Simulation summary

Calculations on orthorhombic rubidium permanganate (RbMnO₄) (Pnma) with r2SCAN yield a Rb 4p electron count per atom (filled states) of 6.0, a normalized first moment of the occupied Rb 4p projected density of states about the VBM of -7.73 eV, a Mn 3d electron count per atom (filled states) of 4.7, a normalized first moment of the occupied Mn 3d projected density of states about the VBM of -4.08 eV, an O 2p electron count per atom (filled states) of 4.6 and a normalized first moment of the occupied O 2p projected density of states about the VBM of -1.90 eV.
With r2SCAN+rVV10, we obtain for InGa7Sb8 (F-43m) an electron effective mass for density of states calculations of 0.025 m₀, a conduction band effective density of states Nc at room temperature of 9.6e+16 per cm³, a CB1–CB2 separation of 0.26 eV, an effective mass of a hole (m*h) of 0.28 m₀, a hole DOS effective mass of 1.0 m₀ and an effective density of states for holes at room temperature of 2.5e+19 per cm³.
With r2SCAN with HSE06 band edges, we obtain for Si on Mg's site in CaMgSi2O6 (C2/c) (remark: further charges may be stable) a 0–0 transition energy for hole capture starting from charge state +1 of 4.67 eV, a relaxation energy E_rel (hole capture, initial charge +1) of 2.53 eV, a mean phonon energy ħω for hole capture at q = +1 of 65 meV, a lower bound on the electron–phonon coupling strength (Huang–Rhys S) for hole capture at defect charge +1 of 39.0, a classical nonradiative hole-trapping barrier (defect charge +1 before capture) of 0.45 eV and an emission peak energy for radiative hole capture in charge state +1 of 2.13 eV.
Calculations on rhombohedral CaLaAsS (R3m) with LDA yield an atomic volume of 25 Å3/atom.
With r2SCAN, we obtain for La4O4Te3 (Amm2) an energy offset between the first and second valence bands of 0.00 eV.
With r2SCAN, we obtain for tetragonal BiInSbO₆ (P4₂nm) a position of the reflectivity dip of 500 nm and a reflectivity at the dip of 13 %.
With r2SCAN, we obtain for rhombohedral Mn₂Co₅Ga₃ (R-3m) a Mn 3d electron count per atom (filled states) of 5.7, a DOS-weighted average of E − EF over occupied Mn 3d states of -2.35 eV, a Co 3d electron count per atom (filled states) of 7.9, a DOS-weighted average of E − EF over occupied Co 3d states of -1.81 eV, a Ga 4s electron count per atom (filled states) of 1.2 and a DOS-weighted average of E − EF over occupied Ga 4s states of -7.57 eV.
Calculations on hexagonal Sm₃CuGeS₇ (P6₃) with HSE06 (remark: 4f levels left out) yield a theoretical band gap of 2.7 eV. Experiment gives it a band gap of 2.29 eV (hexagonal, approximate).